First-principles data

Within DFT (r2SCAN), orthorhombic RhCoGe in Pnma, No. 62 is found to have a volume of the unit cell of 155.5 Å³, a number of formula units Z of 4 and a volume per atom of 12.96 Å³. CsGa27Ge25Te26 in R3 was studied in r2SCAN+rVV10, where its volume of the unit cell (hexagonal axes, Z = 3) equals 7383 Å³ and its volume per atom equals 31.15 Å³.